Computed values

* tetragonal HgCeLaO2 [I4mm]: r²SCAN reflectance (450 nm) 25 %, reflectance (550 nm) 24 %, reflectance (633 nm) 30 %, reflectance (650 nm) 31 %
* Ba3SiO [Imma]: PET-OMAD-S (machine-learned potential) volume 30 Å³/atom
* Li2ClBr [P-4m2], at 0.5 GPa: r2SCAN+D3(BJ) lowest optical phonon at the zone centre (negative if imaginary) 87.59 cm⁻¹, mean electronic relative permittivity 2.588, long-wavelength refractive index (mean over directions) 1.609, birefringence (extraordinary less ordinary index) -0.001
* L12 NbRh3(100) on top of cubic CaS(100): r2SCAN+rVV10 shortest distance across 2.57 Å, interface dipole 1.75 eV
* ZnxCd1−xSe (x = 0.5)/CdxMg1−xS (x = 0.625) heterojunction grown on InP(001): HSE06 + spin-orbit coupling electron barrier from the first layer into the second 0.234 eV, hole barrier from the first layer into the second 0.775 eV, calculated first layer's gap 1.75 eV, calculated second layer's gap 2.76 eV
* PrNdH2I4 [P-6m2]: r2SCAN+rVV10 electron density of states mass 4.0 m_e, effective density of conduction states at 300 K 2e+20 per cm³, distance to the next conduction band 0.25 eV, hole mass 1.2 m_e, hole density of states mass 1.5 m_e, effective density of valence states at 300 K 4.6e+19 per cm³
* hexagonal Ni11Sc3Si4 [P63/mmc]: r²SCAN states at the Fermi level per eV per atom of its element (Sc 3d) 0.61, states at the Fermi level per eV per atom of its element (Ni 3d) 0.73, states at the Fermi level per eV per atom of its element (Si 3p) 0.43
* tetragonal SnBe2GeP4(110) surface [I-4], top layer P, then BeSn, from the bulk band edges: HSE06 surface ionization energy 5.6 eV
* rhombohedral CoMg3Br8 [R-3m]: r2SCAN+U+rVV10 calculated band gap 2.8 eV
* tetragonal CrB(110) surface [I41/amd], no spin: PBEsol work function 5.1 eV; vs experiment: CrB (Cmcm): work function 3 eV (thermionic emission)
* triclinic BaMn2P4O14 [P-1]: HSE06 sizes of the largest moments within atomic spheres (Mn) 3.36 μB
* tetragonal HgCu2I4, -3% uniaxial strain along [001]: r²SCAN lowest optical phonon at the zone centre (negative if imaginary) 37.18 cm⁻¹
* orthorhombic PtMg2Sr [Cmcm]: PBEsol (remark: without LO-TO splitting) highest zone-center phonon frequency 267 cm-1
* monoclinic Bi3Al3Cd2ZnTe3 [Cm]: SevenNet-0 (machine-learned potential) lowest optical phonon at the zone centre (negative if imaginary) 36.16 cm⁻¹
* tetragonal BiZrSc [P4/nmm]: PBEsol formation energy -0.6 eV/atom
* AgHg2AlS4 [I-42m]: HSE06 volume 24 Å³/atom
* monoclinic Ni3Pt2Co2(100) surface [C2/m], 8.0 Å film: BEEF-vdW net magnetic moment 1.0 μB/atom
* triclinic SnZnCu2SeS3 [P1], N(Se), in the growth that favours it most: r2SCAN with HSE06 band edges (remark: further charges may be stable) formation energy with Fermi level at valence band top (charge -1) 3.31 eV
* orthorhombic Mo13Ta3 [Amm2]: r²SCAN width of hyperbolic range 0.00 eV, mean interband ε2 from 800 to 2500 nm 32
* monoclinic BiAuPd4 [C2/m]: r²SCAN absorption of a small sphere in water (400 to 700 nm) 18 μm²/μm³, absorption of a small sphere in water (700 to 1350 nm) 4.1 μm²/μm³
* tetragonal AuAg3Pd4 [I4/mmm]: r²SCAN permittivity at 633 nm (ε1) -6.3, permittivity at 633 nm (ε2) 14
* tetragonal WGe2(001) surface [I4/mmm]: r²SCAN adsorption energy of H2O by r2SCAN -0.25 eV, adsorption energy of NH3 by r2SCAN -0.63 eV, adsorption energy of H2O less that of NH3 by r2SCAN 0.38 eV
* tetragonal Ga4Ta2Sc [I4/mmm], +1.5% biaxial strain in the (001) plane, other dimensions held: r²SCAN density of states within about 0.2 eV of the Fermi level 0.365 states/eV per atom, energy relative to the unstrained cell 7.732 meV/atom, mean in-plane stress, positive in tension 4.630 GPa
* L12 Ag3Au [Pm-3m]: r²SCAN field gradient Vzz (Ag) 2.67 ×10²¹ V/m², field gradient's asymmetry (Ag) 0.00, field gradient Vzz (Au) 0.00 ×10²¹ V/m²